First-principles data

| Crystal | Space group | Theory | Peak figure of merit with electrons at 300 K for the calculated lattice |
|---|---|---|---|
| CuGa2AsTe2 | I-4m2 | derived from AMSET without the carriers' screening of phonons (r2SCAN's bands fitted to HSE06's, with spin-orbit coupling), and from the phonons' Boltzmann equation (r2SCAN+rVV10) | 0.0351 |